First-principles data

Nb4SnC2Bi (P-6m2); r2SCAN; mean Bader basin volume (Nb) 13.9 Å³; mean Bader basin volume (Sn) 24.9 Å³; mean Bader basin volume (C) 12.0 Å³; mean Bader basin volume (Bi) 26.2 Å³
cesium copper gallium fluoride CsCuGaF6 (Imma); r2SCAN; net moment 0.0 μB/atom
L12 TaIr3 (Pm-3m), at 2 GPa; HISS; lowest optical phonon at the zone centre (negative if imaginary) 136.0 cm⁻¹
CoFeSc2GaO7 (P63mc); LDA+U; twist of the spin spiral, by the generalised Bloch theorem 728 ° per nm
Rb2CuBrCl3 (Aea2); r2SCAN+rVV10; electron density of states mass 12 m_e; effective density of conduction states at 300 K 1e+21 per cm³; distance to the next conduction band of its spin 0.00 eV; hole mass 1.1 m_e; hole density of states mass 1.5 m_e; effective density of valence states at 300 K 4.5e+19 per cm³
Cs2BiOF5 (I4mm); MACE-MPA-0 (machine-learned potential) (remark: doubtful: it relaxed to a cell whose proportions differ from the given one's by over 8%); elastic constant C11 13.65 GPa; elastic constant C12 14.50 GPa; elastic constant C13 10.63 GPa; elastic constant C33 24.14 GPa; elastic constant C44 5.74 GPa
TcTeS (F-43m); r2SCAN; reflectance (450 nm) 48 %; reflectance (550 nm) 39 %; reflectance (633 nm) 46 %; reflectance (650 nm) 46 %
scandium lead germanide Sc4PbGe3 (Cm); LDA; volume 19 Å³/atom
Ho3CrO6 (R-3), (21-31) surface; r2SCAN+U (remark: 4f levels left out); surface ionization energy 4.8 eV
magnesium zinc oxide MgZn5O6 (P3m1); PBEsol (remark: doubtful); static permittivity 9
barium strontium oxide BaSrO2 (R-3m), Sr vacancy (V(Sr)); r2SCAN with HSE06 band edges (remark: further charges may be stable); transition level above valence band (-1/-2) 1.04 eV; transition level below conduction band (-1/-2) 2.96 eV
LiFe(SO4)2 (P21); r2SCAN+U shifted to the HSE06 gap; refractive index at long wavelengths 1.76; electronic permittivity 3.10; refractive index at 589 nm 1.81; birefringence at long wavelengths 0.006; birefringence at 589 nm 0.011; Abbe number 17
Pb2Cd2S3Te (Pm); HSE06; energy of formation -0.5 eV/atom
γ-Cu3SbS3; HSE06 + SOC; undoped conductivity over relaxation time (900 K) 6.9e-05 ×10¹⁸ per Ω m s
tin germanide Sn3Ge5 (I-42m); LDA (VWN); density of states within about 0.4 eV of the Fermi level 0.454 states/eV per atom
cadmium mercury zinc sulfide CdHg2Zn2S5 (I-4m2), lattice parameters set to CdHg2Zn2Se5 values; Stillinger-Weber (force field); lowest optical phonon at the zone centre (negative if imaginary) 50.40 cm⁻¹